We ran r2SCAN meta-GGA on LaRhSi (space group P21/c) and found that its 5d-projected electron count per La site in the occupied bands is 2.0, its band center ε_5d − EF of occupied La states is -2.58 eV, its 4f-projected electron count per La site in the occupied bands is 0.2, its band center ε_4f − EF of occupied La states is -1.91 eV, its 4d-projected electron count per Rh site in the occupied bands is 8.4 and its band center ε_4d − EF of occupied Rh states is -2.96 eV.
When LiTlHfCl₆ (space group P3̄1c) is calculated with r2SCAN+rVV10, the magnitude of e²qQ/h at the Cl site is 12.4 MHz and the frequency of the uppermost Cl NQR line is 6.30 MHz.
We ran r2SCAN meta-GGA on Pd₆SiSb₂ (space group P6̄2m) and found that its product of resistivity and electron mean free path along the least favourable axis is 21.7 ×10⁻¹⁶ Ω m².
When Sr₂MgUO₆ (space group P2₁/c) is calculated with r2SCAN with HSE06 band edges (remark: only lower bounds), the p-type pinning energy E_pin(p) − E_VBM is 1.32 eV and the depth of the n-type pinning level below EC is 0.07 eV.
We ran r2SCAN meta-GGA on CuScSe2 (space group P2/m) and found that its average atomic basin volume of copper from Bader analysis is 13.9 Å3, its average atomic basin volume of scandium from Bader analysis is 10.8 Å3 and its average atomic basin volume of selenium from Bader analysis is 29.3 Å3.
We ran HSE06 hybrid DFT on Ga_Ge at the NiGe(001)/Ge(001) interface (1.03×10¹⁴ per cm²) (remark: the Fermi level reaches a band edge; an idealized interface; the same calculation in r2SCAN failed its lab check) and found that its n-type Schottky barrier ΦBn is 0.70 eV and its Schottky barrier height for holes is 0.04 eV.
We ran r2SCAN meta-GGA on Sc4C2SbSe (space group P-6m2) and found that its DOS at EF with SOC is 0.18 per eV per atom.
We ran r2SCAN meta-GGA on AlBN₂ (space group P3m1) (-0.5% biaxial strain in the (0001) plane) and found that its out-of-plane strain normal to (0001) is 0.171 %.
When K2AuCuSe2 (space group C2/m) (+1.5% biaxial strain in the (010) plane) is calculated with DFT (PBEsol), the effective mass of electrons is 0.33 m₀.
When SrCu₂Au₄ (space group I4/mmm) is calculated with r2SCAN meta-GGA, the calculated VBM–CBM gap is 0.00 eV.
When LiAgAl₂Te₄ (space group I4̄) is calculated with DFT (PBEsol) (remark: without LO-TO splitting), the highest phonon wavenumber at q = 0 (without LO–TO splitting) is 329 cm-1.
When the Zn_Mg defect in MgNH (magnesium imide) (space group P6/m) (site 6k at 0.13 0.72 0.5) is calculated with r2SCAN with HSE06 band edges, the no. of unpaired e⁻ (charge +1) is 1 and the no. of unpaired e⁻ (charge 0) is 0.00.
We ran r2SCAN+U+rVV10 on Na₃MoCl₆ (sodium hexachloromolybdate(III)) (space group P3̄1c) (at 300 K) and found that its 50% quantile of the κL-weighted phonon frequency distribution for a 100 nm grain size is 34 cm-1 and its 90% quantile of the κL-weighted phonon frequency distribution for a 100 nm grain size is 127 cm-1.
When NbWTiC₃ (space group Amm2) is calculated with PET-MAD-S 1.6 (machine-learned potential), the bulk elastic modulus is 263 GPa.
We ran r2SCAN meta-GGA on Be₂SeS (space group P4̄m2) and found that its calculated minimum direct band gap is 3.219 eV.
We ran BEEF-vdW on Zn₃STe₂ (space group Imm2) (remark: doubtful) and found that its orientationally averaged effective hole mass (harmonic average) is 0.212 m₀.